Task: estimate the r2SCAN result for Al2Si34C35O (space group Pm).
Answer: density 3.21 g/cm³, energy above competing phases 27 meV/atom and cohesive energy 6.38 eV/atom

Q: What does r2SCAN+U give for Al$_{2}$RuO$_{5}$ (space group C2/c)?
A: The density is 5.26 g/cm³ and the energy above competing phases is 18 meV/atom.

Q: What does PBEsol give for HfRuGa (space group P-62m)?
A: The density is 12.22 g/cm³, the energy above competing phases is -15 meV/atom and the states at Fermi level is 0.26 per eV per atom.

Q: What does r2SCAN+rVV10 give for amorphous Zn64Ga31In5 oxide (remark: a learned potential made the glass)?
A: The density is 5.490 g/cm³, the Young's modulus is 98.788 GPa, the mean coordination of the cations is 4.276, the mean bond length is 1.955 Å and the formation energy is -1.718 eV/atom.